Calculated properties

| Crystal | Space group | Functional | Net magnetic moment [μB per atom] |
|---|---|---|---|
| CuFe₂GeC₂O₄F₁₂ | C2/c | r2SCAN+U+rVV10 | 0.41 |